According to r2SCAN+U, BiCrO₆Sn (space group P4₂nm) has a maximum spin moment within an atomic sphere of 2.42 μ_B and an energy difference E_non-AM − E_AM between the most stable non-altermagnetic and altermagnetic orders of -0.6 meV per magnetic atom.

At the PET-OMat-S+D3(BJ) (machine-learned potential) level, Hg₃PbSe₃Te (space group Cm) shows an enthalpy of formation of -0.18 eV atom⁻¹.

At the r²SCAN level, AlW₃ (space group Pm3̄n) shows an average volume per atom of 15.4 A^3/atom.

According to r2SCAN+U+rVV10, Cl₆CuFe₂ (space group Cc) has a zz component of the Cu electric-field-gradient tensor in its principal axis system of -11.4 ×10²¹ V/m², an asymmetry parameter η of the Cu EFG tensor of 0.20, a magnitude of C_Q(Cu) of 60.4 MHz and a highest nuclear quadrupole resonance frequency of copper of 30.4 MHz.

At the HSEsol level, InPd₂Sr (space group P6₃/mmc) shows a density of states within about 0.2 eV of the Fermi energy of 0.367 states/eV per atom.

According to r2SCAN+rVV10, WSSe/WTeSe bilayer has an interface binding energy of 17.7 meV/Å^2, an interlayer spacing of 3.54 angstrom and an interfacial dipole step ΔV of -0.0337 eV.

According to r²SCAN, Ni₂P₃Ti₄ (space group Amm2) has a bulk modulus K of 187 GPa.

At the r2SCAN+rVV10 level, fcc Cu(100) grown on PbFCl-type LaSF(001) shows a d_min (film–substrate) of 2.36 angstrom and an interface dipole barrier of 0.101 eV.

According to r²SCAN, MgTi2Au (space group I4/mmm) has a magnetization M of 0.00 Bohr magnetons per atom.

At the r2SCAN+rVV10 level, K2ZrBr4Cl2 (space group C2/m) shows an energy spacing of the two uppermost valence bands of 0.11 eV.

At the r2SCAN with HSE06 band edges level, N vacancy in c-Zr3N4 (space group I-43d) (in equilibrium with the phases into which the crystal would decompose) (remark: further charges may be stable) shows a charge-state +3 formation energy (E_F at the VB maximum) of -0.36 eV, a charge-state +2 formation energy (E_F at the VB maximum) of 0.30 eV, a charge-state +1 formation energy (E_F at the VB maximum) of 1.25 eV and a charge-state 0 formation energy (E_F at the VB maximum) of 2.80 eV.

At the r2SCAN+rVV10 level, SbSe₄Sr₃ (space group I4/mmm) shows a ratio of absorption cross-section to particle volume for a small sphere suspended in water at wavelengths of 400 to 700 nm of 13 μm²/μm³ and a ratio of absorption cross-section to particle volume for a small sphere suspended in water at wavelengths of 700 to 1350 nm of 26 μm²/μm³.

According to HSE06, the (100) AgO₃Ta surface (space group P4/mbm) (11.0 Å thick film) has a surface IP of 7.15 eV.

At the r2SCAN with HSE06 band edges level, the point defect V_Sc in calcite-type BO₃Sc (space group R3̄c) shows a free-to-bound emission linewidth at 300 K (electron capture in charge state -2) of 0.86 eV.

According to r2SCAN+rVV10 with HSE06 band edges, Pna21 CdP2(100) on I-42d CuGaSe2(103) has a valence band offset ΔE_v (positive if lower in the substrate) of 0.0352 eV and a conduction band offset ΔE_c (positive if lower in the substrate) of 0.789 eV.

According to r2SCAN+rVV10, Bi₃Sn (space group Pmm2) has a ρλ product along the least favorable axis of 24.3 ×10⁻¹⁶ Ω m².

According to PET-OMAD-S (machine-learned potential), Al7P2AsSb4 (space group R3m) has an enthalpy of formation of -0.23 eV atom⁻¹.

At the r2SCAN+DMFT at 600 K with a fixed double counting, paramagnetic level, CMn₃Mo (space group P4/mmm) (double counting: fixed, bands: r2scan, kelvin: 600) shows a DMFT gap in the paramagnetic phase of 0.0 eV, a DMFT local moment m_loc on long timescales of 3.29 μ_B and an instantaneous local moment (DFT+DMFT) of 3.56 μ_B.

At the r²SCAN level, Ra3Y2O5Cl2 (space group I4/mmm) shows an electron eff. mass (ab plane) of 0.44 m₀ and a conduction-band effective mass along c of 0.64 m₀.

At the r2SCAN+rVV10 level, C₈H₄O₄Sn (space group C2) shows a frequency of the highest phonon mode of 3208 cm⁻¹, a mean phonon frequency of 930 cm⁻¹, a Debye temperature from the mean phonon frequency of 1784 K, a largest frequency gap in the phonon band structure of 1515 cm⁻¹, a vibrational energy at 0 K of 172.9 meV per atom and a constant-volume specific heat capacity at 298 K of 0.666 kJ/(kg K).

At the r²SCAN level, La₄Rh₂Sn (space group Cc) shows a zz component of the Sn electric-field-gradient tensor in its principal axis system of -9.62 ×10²¹ V/m² and an asymmetry parameter η of the Sn EFG tensor of 0.65.

At the r2SCAN+rVV10 level, AgCl2 (space group C2/m) shows an enthalpy of formation of -0.57 eV atom⁻¹.

According to r2SCAN+rVV10, KTc2O2F9 (space group P2/c) has a m* of holes at 2° from the a-axis of 5.2 m₀.

According to PBEsol, Ag₂BaPt₃ (space group P6/mmm) has a lowest optical phonon frequency at Γ (imaginary shown as negative) of 33.66 cm⁻¹.